Q: What does r²SCAN+rVV10 give for Sb(0001)/β-NaFeO2-structured LiGaO$_2$(010)?
A: The interfacial spacing d is 2.12 Å.

Q: What does r²SCAN+rVV10 give for Rh(111)/rock salt-structured CaO(110)?
A: The interfacial spacing d is 2.27 Å.

Task: estimate the r²SCAN+rVV10 result for K(110) on Sr-ended SrHfO3(101) (orthorhombic perovskite structure).
Answer: interfacial spacing d 2.68 Å

Task: estimate the r²SCAN+rVV10 result for Pd(001)/Al$_2$O$_3$(11$\bar{2}$0) (corundum type).
Answer: interfacial spacing d 1.65 Å

Task: estimate the r²SCAN+rVV10 result for TiN(001)/zircon-structured ZrSiO$_4$(100).
Answer: interfacial spacing d 2.06 Å

Q: What does r²SCAN+rVV10 give for NiAl(110)/ZrO2-terminated cubic perovskite-structured BaZrO$_3$(001)?
A: The interfacial spacing d is 2.20 Å.

Q: What does r²SCAN+rVV10 give for Zn(0001)/rock salt-structured MgO(110)?
A: The interfacial spacing d is 2.30 Å.

Q: What does r²SCAN+rVV10 give for Ir(111)/fluorite-structured CdF$_2$(110)?
A: The interfacial spacing d is 2.18 Å.